compound  symmetry  theory  result
Ag₃TeO₄F  P4̄3m, No. 215  optB86b-vdW  conventional cell volume 141.3 Å³; number of formula units Z 1
TaNb₃C₂P₂  P3m1, No. 156  HSE06  cell volume 107.1 Å³; number of formula units Z 1